Simulation summary

- Sc5CoRh4 (P4/mmm, no. 123): r2SCAN average Bader charge of Sc 1.54 e, average Bader charge of Co -1.39 e, average Bader charge of Rh -1.58 e
- roterbärite (BiCuPdSe3): r2SCAN K/G 2.61, longitudinal sound velocity vL 3.10 km/s, transverse wave speed cT 1.56 km/s, average sound velocity 1.75 km/s, Debye temp. 183 K, glass limit of κ_lat 0.43 W/m-K